1. RhBa₆As₂Br₃ in C2/m: r²SCAN+rVV10 E_hull 0.0 meV atom⁻¹, cohesive energy Ec 4.12 eV/atom, calculated density 4.97 g/cm³
2. cerium tungsten oxide (CeWO₅) in C2/c: r²SCAN E_hull 66 meV atom⁻¹, cohesive energy Ec 6.58 eV/atom, calculated density 6.81 g/cm³, ΔEf with SOC -2.843 eV/atom
3. Na2Ba6Cr2Ru2O17 in P63/mmc: r²SCAN E_hull 0.0 meV atom⁻¹, cohesive energy Ec 5.25 eV/atom, calculated density 5.50 g/cm³
4. C18H30N12NiO8S6 in P-1: r²SCAN+rVV10 E_hull 197 meV atom⁻¹, cohesive energy Ec 4.46 eV/atom, calculated density 1.77 g/cm³
5. ordered Sr₀.₅Ca₀.₅ClF in P4/nmm: r²SCAN E_hull 11 meV atom⁻¹, cohesive energy Ec 4.93 eV/atom, calculated density 3.55 g/cm³
6. Tl2PbHgBr6 in R3: r²SCAN+rVV10 E_hull 66 meV atom⁻¹, cohesive energy Ec 2.56 eV/atom, calculated density 6.20 g/cm³, ΔEf with SOC -0.749 eV/atom
7. GdSc₃B₄O₁₂ in P1̄: r²SCAN E_hull 19 meV atom⁻¹, cohesive energy Ec 7.01 eV/atom, calculated density 4.13 g/cm³
8. Na₂TiP₂O₈ in P3̄: r²SCAN E_hull 16 meV atom⁻¹, cohesive energy Ec 5.44 eV/atom, calculated density 2.78 g/cm³
9. silver tin telluride (Ag₂SnTe₂) in Pm: r²SCAN+rVV10 E_hull 91 meV atom⁻¹, cohesive energy Ec 3.04 eV/atom, calculated density 7.05 g/cm³, ΔEf with SOC -0.066 eV/atom
10. ordered K₁.₅Na₀.₅ThSe₃ in C2/m: r²SCAN+rVV10 E_hull 35 meV atom⁻¹, cohesive energy Ec 4.53 eV/atom, calculated density 4.86 g/cm³, ΔEf with SOC -1.793 eV/atom
11. C8H14N6S2Zn in P-1: r²SCAN+rVV10 E_hull 213 meV atom⁻¹, cohesive energy Ec 4.31 eV/atom, calculated density 1.74 g/cm³
12. Y₂OTe₂ in C2/m: r²SCAN+rVV10 E_hull 102 meV atom⁻¹, cohesive energy Ec 5.70 eV/atom, calculated density 6.11 g/cm³, ΔEf with SOC -2.387 eV/atom
13. barium iridium silicide (BaIr₂Si₉) in C2/c: r²SCAN E_hull 0.0 meV atom⁻¹, cohesive energy Ec 5.28 eV/atom, calculated density 6.17 g/cm³, ΔEf with SOC -0.420 eV/atom
14. K₂N₂SO₅ in Pnma: r²SCAN E_hull 306 meV atom⁻¹, cohesive energy Ec 4.01 eV/atom, calculated density 2.58 g/cm³
15. MgPtIrO6 in P-31c: r²SCAN E_hull 75 meV atom⁻¹, cohesive energy Ec 4.65 eV/atom, calculated density 8.43 g/cm³, ΔEf with SOC -1.170 eV/atom
16. C₅H₄BrNO in Pna2₁: r²SCAN+rVV10 E_hull 320 meV atom⁻¹, cohesive energy Ec 4.90 eV/atom, calculated density 2.08 g/cm³